First-principles data

Task: estimate the r2SCAN+rVV10 result for gamma-PbCsI3.
Answer: shear modulus 7 GPa and E-modulus 17 GPa

Q: What does HSE06 give for PdLiNa2F6 [P2_1/c]?
A: The calculated band gap is 2.80 eV.

Task: estimate the r2SCAN result for the 151Eu Mössbauer spectrum of EuPaIr2 [Pmmn].
Answer: isomer shift at Eu nuclei (EuF3 standard) -3.9 mm/s, quadrupole coupling eQV_zz at the Eu site 16.35 mm/s, electric field gradient (EFG) Vzz at europium nuclei 13.0 ×10²¹ V/m² and ηQ(Eu) 0.32

Q: What does r2SCAN+rVV10 give for Ga2Te2Se [Imm2]?
A: The formation enthalpy is -0.47 eV per atom.